First-principles data

## Al(111) on MgF2(110) (rutile structure)
r²SCAN+rVV10 results
remark: this method failed a lab check: a work of adhesion's change between two substrates
work of separation: 0.42 J/m²
work of adhesion (at most twice the metal's surface energy): 0.42 J/m²
contact angle: 126 degrees

## MgO(100) [Fm$\bar{3}$m] covered by Ga$_{2}$O$_{3}$(100) [C2/m]
r²SCAN+rVV10 results
work of separation: 2.06 J/m²
shortest distance across: 2.05 Å
interface dipole: 1.34 eV

## P4/nmm TaMoN(001) on I-4 ZnGa2Te4(001), fit 2
r²SCAN+rVV10 results
remark: this method failed a lab check: work of separation
work of separation: 1.40 J/m²

## Li$_{2}$S(111) [Fm$\bar{3}$m] covered by MoC(10$\bar{1}$0) [P$\bar{6}$m2]
r²SCAN+rVV10 results
remark: this method failed a lab check: work of separation
work of separation: 0.49 J/m²

## BaSnF6(10-10) on a Sr3GeO(010) substrate
r²SCAN+rVV10 results
work of separation: 2.70 J/m²
shortest distance across: 2.33 Å
interface dipole: 2.41 eV

## Pnma GdGaO3(100) on Ia-3 Ho2O3(110)
r²SCAN+rVV10 results
work of separation: 1.85 J/m²
shortest distance across: 2.19 Å
interface dipole: 0.89 eV

## CaCrO$_{4}$(100) [I4$_{1}$/amd] covered by CoGa(110) [Pm$\bar{3}$m]
r²SCAN+rVV10 results
remark: this method failed a lab check: work of separation
work of separation: 0.73 J/m²

## LaRh(010) [Cmcm] covered by Pt(110) [Fm$\bar{3}$m]
r²SCAN+rVV10 results
work of separation: 4.11 J/m²
shortest distance across: 2.75 Å
contact potential: 2.58 eV

## La$_{2}$Hf$_{2}$O$_{7}$(110) [Fd$\bar{3}$m] covered by KMgF$_{3}$(110) [Pm$\bar{3}$m]
r²SCAN+rVV10 results
work of separation: 0.734 J/m²
shortest distance across: 2.10 Å
interface dipole: 0.542 eV

## NiF$_{2}$(110) [P4$_{2}$/mnm] covered by MoP(10$\bar{1}$0) [P$\bar{6}$m2]
r²SCAN+rVV10 results
remark: this method failed a lab check: work of separation
work of separation: 0.74 J/m²

## double-layer V$_{2}$Te$_{3}$
r²SCAN+rVV10 results
remark: this method failed a lab check: work of separation
work of separation: 0.312 J/m²

## CuSbS$_{2}$(001) [Pnma] covered by CsH(100) [Fm$\bar{3}$m]
r²SCAN+rVV10 results
work of separation: 0.60 J/m²
shortest distance across: 1.58 Å
interface dipole: -1.74 eV